Calculated properties

compound	space group	functional	result
Ba2Bi3GePd4	P-4m2	r2SCAN+rVV10	energy above hull (E_hull) 69 meV per atom; cohesive energy 4.06 eV/atom; N(E_F) 0.54 per eV per atom; bare Sommerfeld coefficient 12.8 mJ/(mol K²); density 9.39 g/cm³; formation energy with SOC -0.639 eV/atom
AgBa2Ga3In4	P-4m2	r²SCAN	energy above hull (E_hull) 28 meV per atom; cohesive energy 2.97 eV/atom; N(E_F) 0.30 per eV per atom; bare Sommerfeld coefficient 7.1 mJ/(mol K²); density 6.62 g/cm³